BaSnCl6 [Cc]; r2SCAN+rVV10; heat of formation -1.88 eV/atom
Al3B2As4Sb [R3m]; MACE-MPA-0 (machine-learned potential); heat of formation 0.03 eV/atom
Ti4GaAlN2 [P-6m2]; DFT (LDA) (remark: doubtful: it includes the strain energy of another functional's geometry); heat of formation -1.56 eV/atom
Fe2Co13 [I4/mmm]; DFT (r2SCAN); heat of formation -0.06 eV/atom
Mn5Pd6Ga [Immm]; DFT (r2SCAN); heat of formation -0.54 eV/atom
RuPt2Al4 [C2/m]; MS0 (remark: doubtful: it includes the strain energy of another functional's geometry); heat of formation -0.65 eV/atom
Ti5Cr [Cmmm]; MACE-MPA-0 (machine-learned potential); heat of formation 0.03 eV/atom
SmPSe4 [P-1]; r2SCAN+rVV10; heat of formation -1.00 eV/atom